{"compound": "HfCrN2", "space_group": "I41/amd", "method": "r2SCAN", "field gradient Vzz (N) [×10²¹ V/m²]": 2.72, "field gradient's asymmetry (N)": 0.72, "quadrupole coupling size (N) [MHz]": 1.34, "highest NQR line (N) [MHz]": 1.25}
{"compound": "ZnPdBa2", "space_group": "R3m", "method": "r2SCAN+rVV10", "field gradient Vzz (Pd) [×10²¹ V/m²]": 7.80, "field gradient's asymmetry (Pd)": 0.00, "quadrupole coupling size (Pd) [MHz]": 125, "highest NQR line (Pd) [MHz]": 37.4, "field gradient Vzz (Zn) [×10²¹ V/m²]": 7.40, "field gradient's asymmetry (Zn)": 0.00}
{"compound": "PbGe5Br12", "space_group": "C2/m", "method": "r2SCAN+rVV10", "field gradient Vzz (Pb) [×10²¹ V/m²]": 4.63, "field gradient's asymmetry (Pb)": 0.00}
{"compound": "Fe2Nb4N", "space_group": "Fd-3m", "method": "r2SCAN", "field gradient Vzz (Fe) [×10²¹ V/m²]": -2.17, "field gradient's asymmetry (Fe)": 0.00, "field gradient Vzz (N) [×10²¹ V/m²]": 0.27, "field gradient's asymmetry (N)": 0.00, "quadrupole coupling size (N) [MHz]": 0.136, "highest NQR line (N) [MHz]": 0.102}
{"compound": "Mn2MoP", "space_group": "Cmcm", "method": "r2SCAN", "field gradient Vzz (Mo) [×10²¹ V/m²]": 1.89, "field gradient's asymmetry (Mo)": 0.30, "quadrupole coupling size (Mo) [MHz]": 1.00, "highest NQR line (Mo) [MHz]": 0.296, "field gradient Vzz (Mn) [×10²¹ V/m²]": -1.21, "field gradient's asymmetry (Mn)": 0.85}
{"compound": "Fe2CeGeO6", "space_group": "C2/m", "method": "r2SCAN+U", "field gradient Vzz (Fe) [×10²¹ V/m²]": 13.7, "field gradient's asymmetry (Fe)": 0.23, "field gradient Vzz (Ge) [×10²¹ V/m²]": 5.84, "field gradient's asymmetry (Ge)": 0.03, "quadrupole coupling size (Ge) [MHz]": 27.7, "highest NQR line (Ge) [MHz]": 4.61}
{"compound": "InAu3", "space_group": "I4/mmm", "method": "r2SCAN", "field gradient Vzz (In) [×10²¹ V/m²]": 1.04, "field gradient's asymmetry (In)": 0.00, "quadrupole coupling size (In) [MHz]": 19.4, "highest NQR line (In) [MHz]": 3.23}
{"compound": "Sn2ZrF8", "space_group": "C2/m", "method": "r2SCAN+rVV10", "field gradient Vzz (Zr) [×10²¹ V/m²]": -12.3, "field gradient's asymmetry (Zr)": 0.66, "quadrupole coupling size (Zr) [MHz]": 52.4, "highest NQR line (Zr) [MHz]": 14.7, "field gradient Vzz (Sn) [×10²¹ V/m²]": -15.8, "field gradient's asymmetry (Sn)": 0.49}